Calculated properties

formula  space group  method  result
tetragonal K2NaYP2  P-4m2  r2SCAN  volume of the unit cell (6 atoms) 172.6 Å³
tetragonal TiTaAl6  P4/mmm  r2SCAN  unit cell volume 125.2 Å³; number of formula units Z 1